First-principles data

r²SCAN+DMFT at 600 K with a fixed double counting run on hexagonal Co1 Zn3 (P63/mmc), double counting: fixed, kelvin: 600 finished: minimum of the magnetic-ion character at the VBM and at the CBM (DMFT, 0 if gapless or if the gap is set by a wide band) = 0.00 %